{"formula": "CaY3", "sg": "P63/mmc", "xc": "r²SCAN", "density [g/cm3]": 3.64, "energy above the lowest-energy combination of other phases [meV per atom]": 75, "cohesive energy E_c [eV atom⁻¹]": 3.54, "total density of states (TDOS) at E_F [per eV per atom]": 0.79}
{"formula": "Na2YSbTe4", "sg": "P2/m", "xc": "r2SCAN+rVV10", "ΔH_f [eV atom⁻¹]": -1.05}
{"formula": "Sr2ZnO3", "sg": "Pnma", "case": "lithium at the strontium position, site 4c at 0.22 0.25 0.95", "xc": "r2SCAN with HSE06 band edges", "remark": "further charges may be stable", "E_ZPL (electron capture, initial charge 0) [eV]": 3.35, "Franck–Condon relaxation energy on electron trapping by the 0 charge state [eV]": 0.82, "average phonon energy ⟨ħω⟩ for electron trapping at a defect of charge 0 [meV]": 50, "Huang–Rhys factor (lower bound) for electron capture in the 0 charge state": 16.5, "classical barrier for nonradiative electron capture in the 0 charge state [eV]": 1.97, "emission peak energy for radiative electron capture in charge state 0 [eV]": 2.54}
{"formula": "PtCu3Al", "sg": "Imm2", "case": "+1.12% shear strain between [001] and [100]", "xc": "HSE", "N(E) within ~0.2 eV of E_F [states/eV per atom]": 0.254, "strain energy E_s [meV per atom]": 0.218, "shear stress σ_s [GPa]": 0.484}
{"formula": "RuIrGa2", "sg": "Fm-3m", "xc": "r²SCAN", "average Bader charge of Ru [e]": -0.44, "average Bader charge of Ir [e]": -1.08, "average Bader charge of Ga [e]": 0.76}
{"formula": "Ba3CaBi2O9", "sg": "P-3m1", "case": "(10-10) surface, ending in half a plane of O over BaBiO, 2 O and BaCaO, from the bulk band edges", "xc": "r²SCAN", "E_vac − E_CBM [eV]": 4.74}
{"formula": "CaYO(BO3)", "sg": "Pnma", "case": "B 1s", "xc": "HSE", "core-level binding energy referenced to the VBM [eV]": 188.17}
{"formula": "ZrS3", "sg": "P21/m", "case": "+2% uniaxial strain along [100]", "xc": "GFN1-xTB (tight binding)", "remark": "doubtful: it relaxed to a cell whose proportions differ from the given one's by over 8%; without LO-TO splitting", "ω_max(Γ) [cm-1]": 495, "experimental value": "unstrained ZrS3 (P21/m): highest zone-centre phonon = 530 cm⁻¹ (298 K, Ag mode, Raman)"}
{"formula": "YF3(111)–Pb(001) interface", "xc": "r2SCAN+rVV10 with HSE06 band edges", "n-type Schottky barrier [eV]": 4.08}
{"formula": "MnNi3", "sg": "I4/mmm", "xc": "GGA-PBEsol", "majority-spin plasma energy [eV]": 3.9, "majority-spin electronic density of states N_↑(E_F) [per eV per atom]": 0.64, "λ (majority spin)": 0.17, "majority-spin transport electron-phonon coupling constant": 0.18, "minority-spin plasma energy [eV]": 2.1, "minority-spin density of states at the Fermi level [per eV per atom]": 0.44}
{"formula": "zincblende BN", "case": "Be_i migration, q = +2", "xc": "RPA+ on HSE06's orbitals", "remark": "this method missed its lab check", "migration energy for three-dimensional diffusion [eV]": 1.97}
{"formula": "PdS2/PtS2 bilayer", "xc": "r2SCAN+rVV10 with HSE06 band edges", "remark": "this method failed a lab check: barrier for holes", "valence-band edge of PtS2 above that of PdS2 [eV]": -0.603}